DFT results

compound  symmetry  case  method  result
InB4N5  Imm2  -  PBEsol  lowest Γ-point phonon frequency excluding acoustic modes (imaginary reported as negative) 158.6 cm⁻¹; mean high-frequency relative permittivity 5.674; directionally averaged lattice thermal conductivity κL at room temperature 73.59 W/(m K); average κL at room temperature (isotopically pure) 78.74 W/(m K); long-wavelength refractive index n∞ averaged over polarisation directions 2.382
LiAgIn2Sn2Se8  Imm2  -  PET-OMAD-S (machine-learned potential)  lowest Γ-point phonon frequency excluding acoustic modes (imaginary reported as negative) 36.09 cm⁻¹
Pb2SnSe2Te  P-3m1  under biaxial strain of +4.5% in the (10-10) plane, other dimensions fixed  PBEsol  lowest Γ-point phonon frequency excluding acoustic modes (imaginary reported as negative) -59.50 cm⁻¹
FePdPt2  P4/mmm  -1.5% [110] uniaxial strain  r2SCAN  lowest Γ-point phonon frequency excluding acoustic modes (imaginary reported as negative) 100.0 cm⁻¹
In5N2P2As  R3m  -  PBEsol  lowest Γ-point phonon frequency excluding acoustic modes (imaginary reported as negative) 31.58 cm⁻¹
K2AlF6  P-3m1  -  SevenNet-l3i5 (machine-learned potential)  lowest Γ-point phonon frequency excluding acoustic modes (imaginary reported as negative) 62.68 cm⁻¹
Sc2AlN3  Pmmm  -  LDA  lowest Γ-point phonon frequency excluding acoustic modes (imaginary reported as negative) 142.7 cm⁻¹
Ag6As2O6SeS  R3  -  r2SCAN+D3(BJ)  lowest Γ-point phonon frequency excluding acoustic modes (imaginary reported as negative) 27.07 cm⁻¹
Cu2CaGeSe4  I-42m  -  PBEsol  lowest Γ-point phonon frequency excluding acoustic modes (imaginary reported as negative) 24.17 cm⁻¹
Ba2H2BrI  P4mm  -  r2SCAN  lowest Γ-point phonon frequency excluding acoustic modes (imaginary reported as negative) 55.84 cm⁻¹; mean high-frequency relative permittivity 3.852; long-wavelength refractive index n∞ averaged over polarisation directions 1.963; optical anisotropy Δn (ne − no) -0.017
IBr (iodine bromide)  P21/c  -  rVV10  lowest Γ-point phonon frequency excluding acoustic modes (imaginary reported as negative) 15.64 cm⁻¹
CoPd7  Fm-3m  -  r2SCAN  lowest Γ-point phonon frequency excluding acoustic modes (imaginary reported as negative) 78.79 cm⁻¹
GeSi3C3Sn  Pmm2  -  r2SCAN+rVV10  lowest Γ-point phonon frequency excluding acoustic modes (imaginary reported as negative) 64.22 cm⁻¹
CdMg2SeTe2  I-4m2  -  r2SCAN  lowest Γ-point phonon frequency excluding acoustic modes (imaginary reported as negative) 41.62 cm⁻¹
Mg3BN3 (magnesium boronitride)  P4/mmm  -  HISS  lowest Γ-point phonon frequency excluding acoustic modes (imaginary reported as negative) 157.7 cm⁻¹
ordered Ga0.75Al0.25As0.75Sb0.25  R3m  -  PBEsol  lowest Γ-point phonon frequency excluding acoustic modes (imaginary reported as negative) 40.84 cm⁻¹
WMo2S2Se4  Cm  -  rVV10  lowest Γ-point phonon frequency excluding acoustic modes (imaginary reported as negative) 89.42 cm⁻¹
CaHfCu4Al2  P-6m2  -  PBEsol  lowest Γ-point phonon frequency excluding acoustic modes (imaginary reported as negative) 99.48 cm⁻¹; ab-plane electron-phonon resistivity at room temperature 16.82 μΩ·cm; phonon-induced electrical resistivity in the c direction at room temperature 63.55 μΩ·cm; electron-phonon mass enhancement parameter λ 0.274; electron mean free path (EMFP) at room temperature 7.795 nm
ordered Ba0.25Sr0.75ClF  I4mm  -  PBEsol  lowest Γ-point phonon frequency excluding acoustic modes (imaginary reported as negative) 73.49 cm⁻¹; mean high-frequency relative permittivity 2.792; long-wavelength refractive index n∞ averaged over polarisation directions 1.671; optical anisotropy Δn (ne − no) -0.039
Zr4CN  Cmmm  -1% equibiaxial strain in (010)  HSEsol  lowest Γ-point phonon frequency excluding acoustic modes (imaginary reported as negative) 73.99 cm⁻¹
In2GaP3  I-4m2  -  r2SCAN  lowest Γ-point phonon frequency excluding acoustic modes (imaginary reported as negative) 66.95 cm⁻¹; directionally averaged lattice thermal conductivity κL at room temperature 44.62 W/(m K); κL (⊥ c, 300 K) 48.45 W/(m K); average κL at room temperature (isotopically pure) 45.68 W/(m K)
MgHgBeS3  Imm2  -1.5% equibiaxial strain in (001)  HSE06  lowest Γ-point phonon frequency excluding acoustic modes (imaginary reported as negative) 40.03 cm⁻¹
AuPS2  Pm  +2% equibiaxial strain in (100)  PET-MAD-S 1.6+D3(BJ) (machine-learned potential)  lowest Γ-point phonon frequency excluding acoustic modes (imaginary reported as negative) 92.72 cm⁻¹
Ta5Cr  C2/m  +2% [001] uniaxial strain  r2SCAN  lowest Γ-point phonon frequency excluding acoustic modes (imaginary reported as negative) 98.16 cm⁻¹